Calculated properties

Calculations on OsLa2NaO6 (space group P21/c, #14) with r²SCAN shifted to the HSE06 gap yield a calculated onset energy in excess of the band gap E_g of 0.21 eV, a direct absorption onset at α = 10 μm⁻¹ of 2.94 eV, an α_direct at λ = 589 nm of 0.00 per μm and a theoretical maximum power conversion efficiency of a 0.5 μm thick solar cell from direct absorption of 6.1 %.
With r²SCAN+rVV10 shifted to the HSE06 gap, we obtain for Sr4SiP4 (space group P42/nmc) a calculated onset energy in excess of the band gap E_g of 0.49 eV, a direct absorption onset at α = 10 μm⁻¹ of 2.17 eV, an α_direct at λ = 589 nm of 7.1 per μm and a theoretical maximum power conversion efficiency of a 0.5 μm thick solar cell from direct absorption of 20.1 %.
With r²SCAN+rVV10 shifted to the HSE06 gap, we obtain for Rb4KNaBi2 (space group P-6m2) a calculated onset energy in excess of the band gap E_g of 0.31 eV, a direct absorption onset at α = 10 μm⁻¹ of 1.69 eV, an α_direct at λ = 589 nm of 35 per μm and a theoretical maximum power conversion efficiency of a 0.5 μm thick solar cell from direct absorption of 4.7 %.
With r²SCAN+U shifted to the HSE06 gap, we obtain for PdNiPb2O6 (space group R3, #146) a calculated onset energy in excess of the band gap E_g of 0.05 eV, a direct absorption onset at α = 10 μm⁻¹ of 1.32 eV, an α_direct at λ = 589 nm of 18 per μm and a theoretical maximum power conversion efficiency of a 0.5 μm thick solar cell from direct absorption of 31.0 %.
With r²SCAN+U shifted to the HSE06 gap, we obtain for Mo2LaO6 (space group P21, #4) a calculated onset energy in excess of the band gap E_g of 0.05 eV, a direct absorption onset at α = 10 μm⁻¹ of 2.05 eV, an α_direct at λ = 589 nm of 17 per μm and a theoretical maximum power conversion efficiency of a 0.5 μm thick solar cell from direct absorption of 24.9 %.
Calculations on PuIn2Ba3O9 (space group P-3m1, #164) with r²SCAN shifted to the HSE06 gap yield a calculated onset energy in excess of the band gap E_g of 0.15 eV, a direct absorption onset at α = 10 μm⁻¹ of 3.83 eV, an α_direct at λ = 589 nm of 0.00 per μm and a theoretical maximum power conversion efficiency of a 0.5 μm thick solar cell from direct absorption of 5.7 %.
Calculations on WMg2Na3O6 (space group C2/m, #12) with r²SCAN+U shifted to the HSE06 gap yield a calculated onset energy in excess of the band gap E_g of 0.02 eV, a direct absorption onset at α = 10 μm⁻¹ of 4.43 eV, an α_direct at λ = 589 nm of 2.6 per μm and a theoretical maximum power conversion efficiency of a 0.5 μm thick solar cell from direct absorption of 14.1 %.
Calculations on USr2Tl3Se6 (space group C2/m, #12) with r²SCAN+rVV10 shifted to the HSE06 gap yield a calculated onset energy in excess of the band gap E_g of 0.24 eV, a direct absorption onset at α = 10 μm⁻¹ of 2.58 eV, an α_direct at λ = 589 nm of 2.7 per μm and a theoretical maximum power conversion efficiency of a 0.5 μm thick solar cell from direct absorption of 20.9 %.
Calculations on SnBaTe2 (space group P21/c, #14) with r²SCAN+rVV10 shifted to the HSE06 gap yield a calculated onset energy in excess of the band gap E_g of 0.12 eV, a direct absorption onset at α = 10 μm⁻¹ of 2.11 eV and a theoretical maximum power conversion efficiency of a 0.5 μm thick solar cell from direct absorption of 21.2 %.
With r²SCAN+rVV10 shifted to the HSE06 gap, we obtain for Mg2Ag14Te9 (space group P-1, #2) a calculated onset energy in excess of the band gap E_g of 0.04 eV, a direct absorption onset at α = 10 μm⁻¹ of 1.92 eV, an α_direct at λ = 589 nm of 15 per μm and a theoretical maximum power conversion efficiency of a 0.5 μm thick solar cell from direct absorption of 20.3 %.
Calculations on Au3Rb2Fr (space group P4/mmm, #123) with r²SCAN shifted to the HSE06 gap + spin-orbit coupling yield a calculated onset energy in excess of the band gap E_g of 1.13 eV, a direct absorption onset at α = 10 μm⁻¹ of 2.16 eV, an α_direct at λ = 589 nm of 8.2 per μm and a theoretical maximum power conversion efficiency of a 0.5 μm thick solar cell from direct absorption of 5.5 %.
Calculations on C30H24N4 (space group P-1, #2) with r²SCAN+rVV10 shifted to the HSE06 gap yield a calculated onset energy in excess of the band gap E_g of 0.01 eV, a direct absorption onset at α = 10 μm⁻¹ of 2.85 eV, an α_direct at λ = 589 nm of 0.00 per μm and a theoretical maximum power conversion efficiency of a 0.5 μm thick solar cell from direct absorption of 6.5 %.
Calculations on Tc2SrBa3N6 (space group P-3m1, #164) with r²SCAN shifted to the HSE06 gap yield a calculated onset energy in excess of the band gap E_g of 0.18 eV, a direct absorption onset at α = 10 μm⁻¹ of 3.98 eV, an α_direct at λ = 589 nm of 0.00 per μm and a theoretical maximum power conversion efficiency of a 0.5 μm thick solar cell from direct absorption of 9.4 %.
Calculations on PbCaNa2O4 (space group P2/m, #10) with r²SCAN shifted to the HSE06 gap yield a calculated onset energy in excess of the band gap E_g of 0.27 eV, a direct absorption onset at α = 10 μm⁻¹ of 3.68 eV, an α_direct at λ = 589 nm of 0.00 per μm and a theoretical maximum power conversion efficiency of a 0.5 μm thick solar cell from direct absorption of 7.6 %.
With r²SCAN+U+rVV10 shifted to the HSE06 gap, we obtain for PaVI6 (space group P-31m) a calculated onset energy in excess of the band gap E_g of 0.06 eV, a direct absorption onset at α = 10 μm⁻¹ of 3.93 eV, an α_direct at λ = 589 nm of 0.00 per μm and a theoretical maximum power conversion efficiency of a 0.5 μm thick solar cell from direct absorption of 4.5 %.
Calculations on CuLaBaS3 (space group Cmcm, #63) with r²SCAN+rVV10 shifted to the HSE06 gap yield a calculated onset energy in excess of the band gap E_g of 0.47 eV, a direct absorption onset at α = 10 μm⁻¹ of 3.87 eV, an α_direct at λ = 589 nm of 0.00 per μm and a theoretical maximum power conversion efficiency of a 0.5 μm thick solar cell from direct absorption of 6.8 %.
With r²SCAN+rVV10 shifted to the HSE06 gap, we obtain for In2Tl3RbBr6 (space group C2/m, #12) a calculated onset energy in excess of the band gap E_g of 0.06 eV, a direct absorption onset at α = 10 μm⁻¹ of 3.33 eV, an α_direct at λ = 589 nm of 0.00 per μm and a theoretical maximum power conversion efficiency of a 0.5 μm thick solar cell from direct absorption of 8.7 %.
Calculations on Ca2KRbSb2 (space group P4mm, #99) with r²SCAN+rVV10 shifted to the HSE06 gap yield a calculated onset energy in excess of the band gap E_g of 0.27 eV, a direct absorption onset at α = 10 μm⁻¹ of 2.73 eV, an α_direct at λ = 589 nm of 0.00 per μm and a theoretical maximum power conversion efficiency of a 0.5 μm thick solar cell from direct absorption of 12.1 %.
With r²SCAN shifted to the HSE06 gap, we obtain for IrTiCaO6 (space group P-31c, #163) a calculated onset energy in excess of the band gap E_g of 0.11 eV, a direct absorption onset at α = 10 μm⁻¹ of 2.25 eV, an α_direct at λ = 589 nm of 0.96 per μm and a theoretical maximum power conversion efficiency of a 0.5 μm thick solar cell from direct absorption of 19.9 %.
With r²SCAN+rVV10 shifted to the HSE06 gap, we obtain for NaAuUSe3 (space group Cmcm) a calculated onset energy in excess of the band gap E_g of 0.25 eV, an α_direct at λ = 589 nm of 6.0 per μm and a theoretical maximum power conversion efficiency of a 0.5 μm thick solar cell from direct absorption of 20.2 %.
Calculations on AgBSe2 (space group P21, #4) with r²SCAN shifted to the HSE06 gap yield a calculated onset energy in excess of the band gap E_g of 0.46 eV, a direct absorption onset at α = 10 μm⁻¹ of 2.50 eV, an α_direct at λ = 589 nm of 7.5 per μm and a theoretical maximum power conversion efficiency of a 0.5 μm thick solar cell from direct absorption of 16.6 %.
With r²SCAN+rVV10 shifted to the HSE06 gap, we obtain for Er3DyNa4Se8 (space group R-3m, #166) (remark: 4f levels left out) a calculated onset energy in excess of the band gap E_g of 0.98 eV, a direct absorption onset at α = 10 μm⁻¹ of 3.70 eV, an α_direct at λ = 589 nm of 0.00 per μm and a theoretical maximum power conversion efficiency of a 0.5 μm thick solar cell from direct absorption of 0.7 %.
With r²SCAN+rVV10 shifted to the HSE06 gap, we obtain for YInSeS (space group R3m) a calculated onset energy in excess of the band gap E_g of 1.20 eV, a direct absorption onset at α = 10 μm⁻¹ of 2.64 eV, an α_direct at λ = 589 nm of 0.00 per μm and a theoretical maximum power conversion efficiency of a 0.5 μm thick solar cell from direct absorption of 4.7 %.
Calculations on BaAu2SiTe4 (space group I222) with r²SCAN+rVV10 shifted to the HSE06 gap yield a calculated onset energy in excess of the band gap E_g of 1.19 eV, a direct absorption onset at α = 10 μm⁻¹ of 2.35 eV, an α_direct at λ = 589 nm of 4.7 per μm and a theoretical maximum power conversion efficiency of a 0.5 μm thick solar cell from direct absorption of 7.6 %.
With r²SCAN+rVV10 shifted to the HSE06 gap, we obtain for Tl3Ca2USe6 (space group C2/m) a calculated onset energy in excess of the band gap E_g of 0.23 eV, a direct absorption onset at α = 10 μm⁻¹ of 2.55 eV, an α_direct at λ = 589 nm of 4.3 per μm and a theoretical maximum power conversion efficiency of a 0.5 μm thick solar cell from direct absorption of 22.0 %.
With r²SCAN+U shifted to the HSE06 gap, we obtain for Co2S3O12 (space group P-1, #2) a calculated onset energy in excess of the band gap E_g of 0.04 eV, a direct absorption onset at α = 10 μm⁻¹ of 2.71 eV, an α_direct at λ = 589 nm of 0.00 per μm and a theoretical maximum power conversion efficiency of a 0.5 μm thick solar cell from direct absorption of 10.7 %.
With r²SCAN+rVV10 shifted to the HSE06 gap, we obtain for C17H11Cl2N3Zn (space group P-1, #2) a calculated onset energy in excess of the band gap E_g of 0.07 eV, a direct absorption onset at α = 10 μm⁻¹ of 3.04 eV, an α_direct at λ = 589 nm of 0.00 per μm and a theoretical maximum power conversion efficiency of a 0.5 μm thick solar cell from direct absorption of 14.3 %.
With r²SCAN+rVV10 shifted to the HSE06 gap, we obtain for K3Au3Sb2 (space group R-3m) a calculated onset energy in excess of the band gap E_g of 0.03 eV, a direct absorption onset at α = 10 μm⁻¹ of 2.00 eV, an α_direct at λ = 589 nm of 18 per μm and a theoretical maximum power conversion efficiency of a 0.5 μm thick solar cell from direct absorption of 31.8 %.
With r²SCAN+U shifted to the HSE06 gap, we obtain for WCrIn2O8 (space group Cmmm, #65) a calculated onset energy in excess of the band gap E_g of 0.69 eV, a direct absorption onset at α = 10 μm⁻¹ of 3.26 eV, an α_direct at λ = 589 nm of 0.00 per μm and a theoretical maximum power conversion efficiency of a 0.5 μm thick solar cell from direct absorption of 5.5 %.
With r²SCAN+rVV10 shifted to the HSE06 gap, we obtain for HgCuTl2Br6 (space group C2/m, #12) a calculated onset energy in excess of the band gap E_g of 0.04 eV, a direct absorption onset at α = 10 μm⁻¹ of 1.99 eV and a theoretical maximum power conversion efficiency of a 0.5 μm thick solar cell from direct absorption of 20.0 %.
Calculations on Ca2PaScBi4 (space group P2/m) with r²SCAN+rVV10 shifted to the HSE06 gap yield a calculated onset energy in excess of the band gap E_g of 0.29 eV, a direct absorption onset at α = 10 μm⁻¹ of 1.04 eV, an α_direct at λ = 589 nm of 53 per μm and a theoretical maximum power conversion efficiency of a 0.5 μm thick solar cell from direct absorption of 7.9 %.
Calculations on BeSrAsH (space group P3m1, #156) with r²SCAN shifted to the HSE06 gap yield a calculated onset energy in excess of the band gap E_g of 0.89 eV, a direct absorption onset at α = 10 μm⁻¹ of 3.17 eV, an α_direct at λ = 589 nm of 0.00 per μm and a theoretical maximum power conversion efficiency of a 0.5 μm thick solar cell from direct absorption of 2.6 %.